At the HSE06 level, a Ge monovacancy in Ba2GeSe2Te2 (P21/m) shows a (+2/+1) level relative to the valence band maximum of 0.55 eV, a (+2/+1) level's depth below the conduction band minimum of 1.00 eV, a (+1/0) level relative to the valence band maximum of 0.62 eV, a (+1/0) level's depth below the conduction band minimum of 0.93 eV, a (0/−2) level relative to the valence band maximum of 1.18 eV and a (0/−2) level's depth below the conduction band minimum of 0.38 eV.

According to r²SCAN with HSE06 band edges, a Mo interstitial defect in CN4Si2 (Aea2) has a (0/−1) level relative to the valence band maximum of 3.73 eV, a (0/−1) level's depth below the conduction band minimum of 2.04 eV, a (−3/−4) level relative to the valence band maximum of 5.52 eV and a (−3/−4) level's depth below the conduction band minimum of 0.26 eV.

At the HSE06 level, Hf-site As in melt-quenched amorphous Hf16.67O66.67Si16.67 (site-averaged) (remark: this method failed its lab check; a learned potential made the glass) shows a (+1/0) level relative to the valence band maximum of 2.80 eV, a (+1/0) level's depth below the conduction band minimum of 3.13 eV, a (0/−1) level relative to the valence band maximum of 1.84 eV, a (0/−1) level's depth below the conduction band minimum of 4.10 eV, a (+1/−1) level relative to the valence band maximum of 2.32 eV and a (+1/−1) level's depth below the conduction band minimum of 3.62 eV.

At the HSE06 level, a Se interstitial in Ba5SSe4 (Immm) shows a (+2/0) level relative to the valence band maximum of 0.42 eV and a (+2/0) level's depth below the conduction band minimum of 2.42 eV.

At the DD-RSH-CAM level, O on Bi's site in α-Mg3Bi2 (P-3m1) shows a (+1/0) level relative to the valence band maximum of 0.18 eV and a (+1/0) level's depth below the conduction band minimum of 0.00 eV.

According to HSE06, a Sr interstitial in Al2S4Sr (Fddd) (remark: further charges may be stable) has a (+2/+1) level relative to the valence band maximum of 3.63 eV and a (+2/+1) level's depth below the conduction band minimum of 1.18 eV.

At the HSE06 level, O-site F in BaO12Sn4Zn3 (Im-3) shows a (+1/0) level relative to the valence band maximum of 2.95 eV and a (+1/0) level's depth below the conduction band minimum of 0.00 eV.

At the HSE06 level, Si-site Mg complexed with a Na interstitial defect in low quartz (O2Si) (remark: the host may rearrange around Mg_Si–Na_i(-3); Mg_Si–Na_i(-3) may not be converged; at or just beyond a band edge in HSE06) shows a (−1/−3) level relative to the valence band maximum of 8.13 eV and a (−1/−3) level's depth below the conduction band minimum of -0.35 eV.

At the r²SCAN with HSE06 band edges level, a Ca monovacancy in Ca3Ge2Sr (Pmc21) (2b (0.5, 0.18, 0.67)) (remark: further charges may be stable) shows a (+2/−1) level relative to the valence band maximum of 0.04 eV, a (+2/−1) level's depth below the conduction band minimum of 0.78 eV, a (−1/−2) level relative to the valence band maximum of 0.04 eV and a (−1/−2) level's depth below the conduction band minimum of 0.78 eV.

According to HSE06, Zn-site Li in As2O8SrZn2 (P21/c) (reduced coordinates (0.43, 0.07, 0.72), position 4e) has a (0/−1) level relative to the valence band maximum of 1.09 eV and a (0/−1) level's depth below the conduction band minimum of 3.98 eV.

At the HSE06 level, Tb-site Mg in O5S2Tb2Ti2 (I4/mmm) (remark: further charges may be stable; 4f levels left out) shows a (0/−1) level relative to the valence band maximum of 0.00 eV and a (0/−1) level's depth below the conduction band minimum of 1.89 eV.

According to r²SCAN with HSE06 band edges, Li on Sr's site in SrWO4 (P4/nbm) has a (0/−1) level relative to the valence band maximum of 1.49 eV and a (0/−1) level's depth below the conduction band minimum of 3.85 eV.

At the HSE06 level, antisite Ga on the La sublattice in CuGaLa2Se5 (Cmc21) (Wyckoff position 4a (0, 0.12, 0)) (remark: further charges may be stable) shows a (0/−1) level relative to the valence band maximum of 1.25 eV, a (0/−1) level's depth below the conduction band minimum of 0.15 eV, a (−1/−2) level relative to the valence band maximum of 1.33 eV and a (−1/−2) level's depth below the conduction band minimum of 0.07 eV.

At the r²SCAN+rVV10 with HSE06 band edges level, Mg-site Li in AgAlMg2Te4 (I-42m) (remark: further charges may be stable) shows a (0/−1) level relative to the valence band maximum of 0.48 eV and a (0/−1) level's depth below the conduction band minimum of 2.20 eV.

According to DD-RSH-CAM, Cd-site In in CdO2Zn (Pna21) has a (+1/0) level relative to the valence band maximum of 2.44 eV and a (+1/0) level's depth below the conduction band minimum of 0.02 eV.

According to HSE06, Te-site N in IrSbTe (P213) (remark: further charges may be stable) has a (+3/0) level relative to the valence band maximum of 0.04 eV, a (+3/0) level's depth below the conduction band minimum of 1.22 eV, a (0/−1) level relative to the valence band maximum of 0.62 eV and a (0/−1) level's depth below the conduction band minimum of 0.64 eV.

At the HSE06 level, Mo-site Nb in MgMoN2 (P63/mmc) shows a (0/−1) level relative to the valence band maximum of 0.03 eV and a (0/−1) level's depth below the conduction band minimum of 1.22 eV.

At the r²SCAN+rVV10 with HSE06 band edges level, a S interstitial in δ-GeS2 (I41/acd) (remark: further charges may be stable) shows a (+2/+1) level relative to the valence band maximum of 0.57 eV, a (+2/+1) level's depth below the conduction band minimum of 2.79 eV, a (+1/0) level relative to the valence band maximum of 0.59 eV, a (+1/0) level's depth below the conduction band minimum of 2.77 eV, a (0/−2) level relative to the valence band maximum of 3.16 eV and a (0/−2) level's depth below the conduction band minimum of 0.20 eV.

At the r²SCAN with HSE06 band edges level, a B monovacancy in BBaF2GaO3 (P63/m) (remark: further charges may be stable) shows a (+2/+1) level relative to the valence band maximum of 1.76 eV, a (+2/+1) level's depth below the conduction band minimum of 5.45 eV, a (+1/−1) level relative to the valence band maximum of 2.96 eV, a (+1/−1) level's depth below the conduction band minimum of 4.25 eV, a (−1/−3) level relative to the valence band maximum of 4.12 eV and a (−1/−3) level's depth below the conduction band minimum of 3.09 eV.

According to r²SCAN with HSE06 band edges, a H interstitial defect in Ag2Mo2O7 (P-1) (remark: further charges may be stable) has a (+1/0) level relative to the valence band maximum of 2.27 eV and a (+1/0) level's depth below the conduction band minimum of 0.82 eV.

At the HSE06 level, Ge on Al's site next to Mg on Al's site in wurtzite AlN (P63mc) shows a (+1/0) level relative to the valence band maximum of 0.21 eV, a (+1/0) level's depth below the conduction band minimum of 5.38 eV, a (0/−2) level relative to the valence band maximum of 5.20 eV and a (0/−2) level's depth below the conduction band minimum of 0.40 eV.

At the HSE06 level, Ga-site Si in AlGaO3 (R32) shows a (+1/0) level relative to the valence band maximum of 6.00 eV and a (+1/0) level's depth below the conduction band minimum of 0.03 eV.

According to HSE06, In-site Sn in Ag2In2S5Zn (Cm) (Wyckoff position 2a (0.6, 0, 0.61)) (remark: further charges may be stable) has a (+1/0) level relative to the valence band maximum of 1.22 eV and a (+1/0) level's depth below the conduction band minimum of 0.02 eV.

According to r²SCAN with HSE06 band edges, N on O's site in Cu2ScGaO4 (P-3m1) (site 2d at 1/3 2/3 0.42) (remark: further charges may be stable) has a (0/−1) level relative to the valence band maximum of 0.59 eV and a (0/−1) level's depth below the conduction band minimum of 1.93 eV.